When BaAgCu₂ [R-3m] is calculated with HISS, the conventional cell volume (hexagonal axes, 12 atoms) is 294.1 Å³.